DFT results

We ran PBE+U on V<sub>2</sub>YGdO<sub>8</sub> in I-4m2, No. 119 and found that its magnetic moment is 7.00 μB per formula unit.
We ran r2SCAN+U on MoTa<sub>2</sub>O<sub>7</sub> in Cm, No. 8 (remark: the magnetic order is undecided) and found that its magnetic moment is 0.67 μB per formula unit.
When Mo<sub>2</sub>Ca<sub>3</sub>O<sub>7</sub> in Cc, No. 9 is calculated with r2SCAN+U, the magnetic moment is 0.00 μB per formula unit.
When Fe<sub>4</sub>Mn<sub>4</sub>CaSr<sub>7</sub>O<sub>24</sub> in R3m, No. 160 is calculated with r2SCAN+U, the magnetic moment is 22.47 μB per formula unit.
We ran r2SCAN on iron digermanide in Pmmm, No. 47 and found that its magnetic moment is 1.78 μB per formula unit.
We ran LAK on Ba<sub>2</sub>SbVO<sub>6</sub> in Fm-3m, No. 225 (remark: another spin order may be lower) and found that its magnetic moment is 2.0 μB per formula unit.
We ran HSE06 on AgAlSeS in I212121 and found that its magnetic moment is 0.00 μB per formula unit.
When Zn<sub>4</sub>Pd<sub>3</sub>Mn in P4/mmm, No. 123 is calculated with TASK (remark: other calculations of this phase find no net moment), the magnetic moment is 3.87 μB per formula unit.
When Co<sub>5</sub>Ir in Amm2, No. 38 is calculated with r2SCAN+rVV10, the magnetic moment is 9.70 μB per formula unit.
We ran r2SCAN on ThSmN<sub>2</sub> in R-3m, No. 166 (remark: 4f moments left out) and found that its magnetic moment is 0.00 μB per formula unit.
We ran r2SCAN on KAl11O17 in P63/mmc and found that its magnetic moment is 0.00 μB per formula unit.
We ran r2SCAN+U on NiMnAl2O6 in R3 and found that its magnetic moment is 1.0 μB per formula unit.
We ran PBE+U on Ga<sub>3</sub>Cr<sub>10</sub>GdC in Fmm2, No. 42 (remark: another spin order may be lower) and found that its magnetic moment is 7.09 μB per formula unit.
We ran LDA on Heusler AlNi<sub>2</sub>Mn and found that its magnetic moment is 3.92 μB per formula unit.
When NaIrAsO6 in P312 is calculated with r2SCAN, the magnetic moment is 0.00 μB per formula unit.
We ran r2SCAN on AlGa<sub>2</sub>B<sub>3</sub> in C2/m, No. 12 and found that its magnetic moment is 0.00 μB per formula unit.
We ran r2SCAN+rVV10 on CoHf<sub>2</sub>SrP<sub>4</sub> in P2<sub>1</sub>/m, No. 11 (remark: the magnetic order is undecided) and found that its magnetic moment is 0.43 μB per formula unit.
We ran r2SCAN on CuIrGe in Fdd2, No. 43 and found that its magnetic moment is 0.00 μB per formula unit.
We ran rev-vdW-DF2 on MoSi2-type Ti2Zn in I4/mmm and found that its magnetic moment is 0.00 μB per formula unit.
When SnRbTeCl in Pmn2<sub>1</sub>, No. 31 is calculated with r2SCAN, the magnetic moment is 0.00 μB per formula unit.
When Pt<sub>14</sub>RhNb in P4/mmm, No. 123 is calculated with r2SCAN, the magnetic moment is 1.08 μB per formula unit.
We ran r2SCAN on BeLi<sub>3</sub>F<sub>5</sub> in P4/nmm, No. 129 and found that its magnetic moment is 0.00 μB per formula unit.
We ran HSE06 on Co2In2Cr7S16 in R3m and found that its magnetic moment is 24.00 μB per formula unit.
We ran r2SCAN on Co<sub>2</sub>ThPrC<sub>2</sub> in P-4m2, No. 115 (remark: 4f moments left out) and found that its magnetic moment is 0.00 μB per formula unit.
When copper aluminate in Fd-3m, No. 227 is calculated with LDA, the magnetic moment is 1.00 μB per formula unit.
We ran r2SCAN on RbFeSe2 in C2/c and found that its magnetic moment is 0.00 μB per formula unit.
We ran r2SCAN on Zr10Pb3B16 in P-6m2 and found that its magnetic moment is 0.00 μB per formula unit.
We ran RPBE on PdCo<sub>3</sub> in P-6m2, No. 187 and found that its magnetic moment is 5.55 μB per formula unit.
When Nb<sub>4</sub>Fe<sub>4</sub>Si<sub>7</sub> in I4/mmm, No. 139 is calculated with PBE (remark: other calculations of this phase find no net moment), the magnetic moment is 0.85 μB per formula unit.
We ran r2SCAN+rVV10 on Sn<sub>2</sub>BiYO<sub>7</sub> in Imma, No. 74 and found that its magnetic moment is 0.00 μB per formula unit.
We ran r2SCAN on Al<sub>8</sub>Zn<sub>3</sub>Mo<sub>4</sub>Si in P4/mmm, No. 123 and found that its magnetic moment is 0.00 μB per formula unit.
When CeK<sub>3</sub>As<sub>2</sub>S<sub>8</sub> in P2<sub>1</sub>/c, No. 14 is calculated with HSE06 (remark: another spin order may be lower), the magnetic moment is 1.00 μB per formula unit.